r²SCAN gives Cr2Ga (#139) a density ρ of 7.09 g/cm³, a ΔE vs. competing phases of 14 meV/atom, a crystal binding energy relative to isolated atoms of 3.35 eV per atom and an electronic density of states at the Fermi level N(E_F) of 0.23 per eV per atom.
r2SCAN+rVV10 shifted to the HSE06 gap gives C12H12O2 (#14) a RI at 589 nm (along b) of 1.78, a refractive index at 589 nm at 36° to the c axis of 1.95 and an index of refraction at 40° to the a-axis for a wavelength of 589 nm of 2.06.
HSE06 predicts that AgAuCl2 (#12) has a computed VBM–CBM gap of 3.3 eV.
r2SCAN+rVV10 gives B1 MgO(100) with a tetragonal MnPd(001) overlayer a minimum distance across the interface d_min of 2.22 angstrom and a dipole potential step across the interface of 2.97 eV.